Simulation summary

formula	symmetry	method	reflectance (450 nm) [%]	reflectance (550 nm) [%]	reflectance (633 nm) [%]	reflectance (650 nm) [%]
ZrCu2Zn3	P63/mmc	r2SCAN	43	54	61	61